DFT results

| Compound | Symmetry | Functional | Result |
|---|---|---|---|
| PbTa2O6 | P-31m | GGA-PBE | volume of the unit cell 134.8 Å³; number of formula units Z 1 |
| HeSiO2 | #155 | PBE0 | volume of the unit cell (hexagonal axes) 301.4 Å³; number of atoms in the cell 24 |
| LaSiP3 | #14 | r²SCAN | volume of the unit cell 442.8 Å³; number of atoms in the cell 20 |
| SbAsO4 | #109 | r²SCAN | volume of the unit cell 299.4 Å³; number of atoms in the cell 24 |
| Ba2CaAlGaP4 | #8 | HSE | volume of the unit cell 450.1 Å³; number of atoms in the cell 18 |
| SrSnF4 | P21 | GGA-PBE | volume of the unit cell 199.0 Å³; number of formula units Z 2; volume per atom 16.58 Å³ |
| CsK2SrCl5 | #71 | r²SCAN+rVV10 | volume of the unit cell (Z = 2) 629.8 Å³ |
| HAsO3 | #102 | r²SCAN+rVV10 | volume of the unit cell (Z = 4) 161.8 Å³ |
| beta-SrCN2 | - | r²SCANh | volume of the unit cell (hexagonal axes) 205.8 Å³; number of formula units Z 3; volume per atom 17.15 Å³ |
| Zr2NbAlB8 | #191 | r²SCAN | volume of the unit cell 114.8 Å³; number of formula units Z 1 |
| Sc3BiN | #166 | GGA-PBEsol | volume of the unit cell (hexagonal axes) 264.1 Å³; number of formula units Z 3 |
| TaNb2Ga2C2 | #164 | r²SCAN | volume of the unit cell (Z = 1) 100.2 Å³ |